DFT (PBEsol) run on C2HfSi [P63mc, hexagonal] finished: unit-cell volume (8 atoms) = 104.5 Å³